Q: What does r2SCAN meta-GGA give for P_i in Y2Zr2N3 (C2/m, No. 12)?
A: The binding energy of an extra phosphorus atom to the host lattice is 1.67 eV, the relaxation volume of one P interstitial is 10.6 Å3 and the change in total magnetic moment of the cell on adding one P atom is 0.00 μ_B.

Q: What does r2SCAN meta-GGA give for Au5In4Al (P1)?
A: The mean Au Bader volume is 23.9 Å3, the mean In Bader volume is 21.0 Å3 and the mean Al Bader volume is 7.3 Å3.

Task: estimate the r2SCAN meta-GGA result for BiMgO3 (Pnma, No. 62).
Answer: closest Mg–O contact distance 2.06 Å and closest Bi–O contact distance 2.15 Å

Q: What does HSE06 hybrid DFT give for CsAgI2 (P4/nmm)?
A: The formation enthalpy is -1.1 eV/atom.

Q: What does r2SCAN meta-GGA give for ScPd6Ga2 (C2/m, No. 12)?
A: The interband imaginary permittivity ε″ at 0.5 eV is 69, the interband imaginary permittivity ε″ at 0.75 eV is 48, the interband imaginary permittivity ε″ at 1 eV is 26, the interband imaginary permittivity ε″ at 1.25 eV is 19, the interband imaginary permittivity ε″ at 1.5 eV is 19 and the interband imaginary permittivity ε″ at 2 eV is 15.

Task: estimate the r²SCAN+rVV10 result for Tl2(SH)Cl (P2_1/m, No. 11).
Answer: average QTAIM charge of Tl 0.66 e, average QTAIM charge of H -0.05 e, average QTAIM charge of S -0.54 e and average QTAIM charge of Cl -0.72 e

Q: What does phonons at Γ and the response to a field (r²SCAN+rVV10) give for LiCd2InTe4 (I-42m)?
A: The ε_static as supplied to AMSET is 9.7 and the effective phonon energy for polar optical scattering is 19 meV.

Task: estimate the r2SCAN meta-GGA result for Cu2HgSnSeS3 (Cm).
Answer: formation enthalpy -0.4 eV/atom

Task: estimate the r²SCAN with HSE06 band edges result for N_O in K4Er3ScO8 (R-3m, No. 166) (18h site at (0.16, 0.84, 0.56), under the most favorable growth conditions for the defect) (remark: further charges may be stable).
Answer: energy of defect formation with the Fermi level at the gap centre 1.84 eV

Task: estimate the r2SCAN meta-GGA result for WIr5Ga4 (P4/mmm, No. 123).
Answer: formation enthalpy -0.4 eV/atom

Task: estimate the r2SCAN meta-GGA result for perovskite CaIrO3 (calculated at 300 K).
Answer: percentage ratio of third-order to harmonic forces under classical thermal sampling 17, 100 × τ_4ph⁻¹/τ_total⁻¹ for heat-carrying modes 10 and percentage contribution of tunneling to thermal conductivity 4

Q: What does HSE06 with spin–orbit coupling give for electrons in TlH5P2O8 (C2/c, No. 15)?
A: The thermoelectric power at 900 K and a carrier density of 1e+18 cm⁻³ is -754 μV/K, the thermoelectric power at 900 K and a carrier density of 1e+19 cm⁻³ is -556 μV/K, the thermoelectric power at 900 K and a carrier density of 1e+20 cm⁻³ is -357 μV/K and the thermoelectric power at 900 K and a carrier density of 1e+21 cm⁻³ is -159 μV/K.

Q: What does r²SCAN+rVV10 give for Fm-3m Ir(111) on F-43m BeS(111)A, fit 3?
A: The shortest interatomic distance across the interface is 2.20 Å.

Q: What does HSE06 hybrid DFT give for CdSnAsP (Cc, No. 9)?
A: The calculated bandgap energy is 0.7 eV.

Q: What does r²SCAN+U+rVV10 give for BaNi3Co2O10 (Cmcm, No. 63)?
A: The elongation of the equilibrium crystal habit is 1.03.

Q: What does r²SCAN with spin–orbit coupling give for Ti3PtZn2 (P4mm)?
A: The orbital moment of Pt for c-axis magnetisation is 0.009 μ_B and the orbital moment of Pt for a-axis magnetisation is 0.006 μ_B.

Q: What does r²SCAN+rVV10 give for Ba2RuRhGe2 (P-4m2, No. 115)?
A: The formation enthalpy is -0.6 eV/atom.

Task: estimate the HSE06 hybrid DFT result for SiH2Cl6 (C2/c, No. 15).
Answer: calculated bandgap energy 7.0 eV

Q: What does DFT (PBEsol) give for MgZrZn (P4/nmm, No. 129) (under biaxial strain of +2.4% in the (001) plane)?
A: The average volume per atom is 19 Å^3/atom.

Task: estimate the DFT (PBEsol) result for a (100) slab of Co3Al2B2 (Cmmm, No. 65) (t_film = 5.8 Å).
Answer: maximum spin magnetic moment on a single atom 1.204 μ_B

Q: What does r2SCAN meta-GGA give for Li2SrSnS4 (I-42m, No. 121) (calculated at 300 K)?
A: The frequency at which the normalised accumulated lattice thermal conductivity for 100 nm crystallites reaches 50% is 62 cm-1 and the frequency at which the normalised accumulated lattice thermal conductivity for 100 nm crystallites reaches 90% is 175 cm-1.

Q: What does r2SCAN meta-GGA give for NaLi3Ge2 (Pnma, No. 62)?
A: The wavelength at the reflectance minimum is 450 nm and the reflectivity at the bottom of the spectral dip is 22 %.

Task: estimate the DFT (PBEsol) result for LiBiF4 (I4_1/amd, No. 141).
Answer: lowest Γ-point phonon frequency excluding acoustic modes (imaginary reported as negative) -138.0 cm-1, mean clamped-ion dielectric constant 2.956, zero-frequency electronic refractive index (directional average) 1.719 and linear birefringence (e-ray index minus o-ray index) 0.073

Q: What does r²SCAN+rVV10 give for the SrMg(100)/ThSe(100) interface?
A: The W_sep is 0.98 J/m2, the shortest interatomic distance across the interface is 3.04 Å and the contact potential difference V_CPD is 0.11 eV.